First-principles data

NbRu2Zn [P4/mmm, No. 123]
functional: DFT (r2SCAN)
field gradient Vzz (Nb): 2.21 ×10²¹ V/m²
field gradient's asymmetry (Nb): 0.00
quadrupole coupling size (Nb): 17.1 MHz
highest NQR line (Nb): 2.85 MHz
field gradient Vzz (Ru): -7.13 ×10²¹ V/m²
field gradient's asymmetry (Ru): 0.00

monoclinic HfS3(001)/tetragonal ZrO2(100) stack
functional: r²SCAN+rVV10
work of separation: 0.593 J/m²
shortest distance across: 2.93 Å
interface dipole: -0.707 eV